DFT results

orthorhombic CaNi2O5 in Pmmn, orthorhombic, Pt atom occupying a Ni lattice site (PtNi), site fraction 1/8 by MS-PBEl (remark: doubtful: it includes the strain energy of another functional's geometry) -> ΔE_sub 2.23 eV
tetragonal Sr2Pt4BiSb3 in P-4m2, tetragonal by DFT-r2SCAN -> plasma frequency 3.95 eV, Fermi velocity v_F (rms) 6.05 ×10⁵ m/s, resistivity–mean free path product (ρλ) 21.3 ×10⁻¹⁶ Ω m², min. plasma freq. 2.91 eV, Drude plasma energy (maximum over directions) 4.38 eV, ρλ product along the best axis 16.9 ×10⁻¹⁶ Ω m²
cubic K2AgSbS3 in P213, cubic by r²SCAN+rVV10 -> magnetic moment 0.00 μ_B/atom
orthorhombic CaMgSi(001) surface in Pnma, orthorhombic, Ca-terminated, with Si beneath by DFT-r2SCAN -> shift of the outer Ca atoms toward the vacuum, relative to the slab midplane -0.04 Å
w-AlN, Be atom occupying an Al lattice site (BeAl) by DFT-HSE06 (remark: further charges may be stable) -> emission FWHM at room temperature for electron capture in charge state 0 0.71 eV
monoclinic CaCuGeO4·H2O in P21/c, monoclinic by r²SCAN+U -> Cu 3d orbital occupancy per atom 9.2, centroid of the occupied Cu 3d PDOS (E_VBM = 0) -3.30 eV, Ge 4s orbital occupancy per atom 0.5, centroid of the occupied Ge 4s PDOS (E_VBM = 0) -6.99 eV, Ge 4p orbital occupancy per atom 1.0, centroid of the occupied Ge 4p PDOS (E_VBM = 0) -3.98 eV
TiNi3-type ThPd3 in P63/mmc by DFT-r2SCAN -> CIE L* 75, CIELAB a* 0.00, CIELAB b* (+ yellow, − blue) -1, C* value in CIELAB color space 2
orthorhombic LiGaO2 in Pna21, orthorhombic by DFT-r2SCAN (remark: signs depend on the cell's orientation) -> piezo coefficient d15 7.5 pC/N, piezo coefficient d24 5.9 pC/N, piezo coefficient d31 3.1 pC/N, piezo coefficient d32 5.0 pC/N, piezo coefficient d33 -9.2 pC/N
tetragonal CaHfAu4 in P4/mmm, tetragonal by DFT-r2SCAN -> shortest Au–Au distance 2.82 Å, distance between the nearest hafnium and gold atoms 2.89 Å, distance between the nearest calcium and gold atoms 3.01 Å
Na2CuScF7 in Pnma by DFT-r2SCAN -> highest lattice vibrational frequency 618 cm^-1, maximum ω_LO(Γ) 618 cm^-1, phonon band centre 258 cm^-1, Debye temperature Θ_D based on the mean phonon frequency ⟨ω⟩ 494 K, largest phonon band gap 0 cm^-1, zero-point vibrational energy (ZPVE) 47.9 meV per atom
orthorhombic Cd4SSe3 in Pmn21, orthorhombic, at 6 gigapascals by Stillinger-Weber (force field) (remark: without LO-TO splitting) -> maximum zone-center phonon frequency (no LO-TO splitting) 376 cm^-1
orthorhombic PtSiSb in Pbca, orthorhombic, missing Sb atom (VSb), defect formation energy minimized over growth conditions by r²SCAN with HSE06 band edges -> midgap formation energy 2.78 eV